First-principles data

At the DFT-r2SCAN level, CuHfGe (space group P63/mmc, No. 194) shows a cell volume V (6 atoms) of 95.22 Å³.